Calculated properties

r²SCAN run on cubic Ni2HfSi (Fm-3m, no. 225) finished: net magnetic moment per formula unit = 0.00 μB
revPBE run on hexagonal ZrCrN2 (P-6m2, no. 187) (remark: not the ground state) finished: net magnetic moment = 2.97 μB per formula unit